{"formula": "CuKSe", "sg": "P-6m2, No. 187", "xc": "r2SCAN+rVV10", "magnetic moment [μB/formula unit]": 0.00}
{"formula": "Pt6La4O19", "sg": "I23, No. 197", "xc": "DFT-r2SCAN", "magnetic moment [μB per formula unit]": 2.00}
{"formula": "cubic perovskite SrSiO3", "xc": "DFT-r2SCAN", "net moment [μB/formula unit]": 0.00}
{"formula": "Cu2PS4", "sg": "I-4, No. 82", "xc": "DFT-r2SCAN", "magnetic moment [μB/formula unit]": 0.83}